Calculated properties

* alpha-GeTe (R3m, No. 160): PET-OMAD-S (machine-learned potential) unit-cell volume (hexagonal axes) 156.6 Å³, number of atoms in the cell 6
* Ba2SrFeO6 (Fm-3m): optB88-vdW unit-cell volume (Z = 4) 606.4 Å³
* RuSe (P6_3/mmc, No. 194): r2SCAN unit-cell volume (Z = 2) 65.92 Å³, volume per atom 16.48 Å³
* Cs2TeBrClF4 (C2/c, No. 15): r2SCAN unit-cell volume (72 atoms) 2021 Å³
* AgCuHgSiTe4 (I-4, No. 82): PBEsol unit-cell volume 461.7 Å³, number of atoms in the cell 16, volume per atom 28.86 Å³
* ScBr3 (R-3, No. 148): PET-OMAD-S+D3(BJ) (machine-learned potential) unit-cell volume (hexagonal axes) 661.1 Å³, number of formula units Z 6
* hexagonal LaH3O3: PBEsol unit-cell volume 138.4 Å³, number of atoms in the cell 14
* RbN3 (P4/mmm, No. 123): SCAN unit-cell volume (4 atoms) 76.21 Å³
* KSb2 (C2/m, No. 12): r²SCAN+rVV10 unit-cell volume (Z = 4) 420.6 Å³
* zircon-type HoCrO4: MACE-MPA-0 (machine-learned potential) unit-cell volume (Z = 4) 324.0 Å³
* Pd2B (Pnnm, No. 58): BLYP unit-cell volume (Z = 2) 82.01 Å³
* Ga8Si (I4/mmm, No. 139): r2SCAN unit-cell volume (Z = 2) 330.5 Å³, volume per atom 18.36 Å³
* La4PdAg3 (P4/mmm): MACE-MPA-0 (machine-learned potential) unit-cell volume (Z = 1) 218.3 Å³
* LaMo5O8 (P2_1/c, No. 14): HSE06 unit-cell volume (Z = 4) 639.0 Å³
* Ga3AlP4 (P-43m, No. 215): SevenNet-0+D3(BJ) (machine-learned potential) unit-cell volume (8 atoms) 161.4 Å³
* LaSc(BH4)6 (Fm-3, No. 202): r²SCANh unit-cell volume 1341 Å³, number of atoms in the cell 128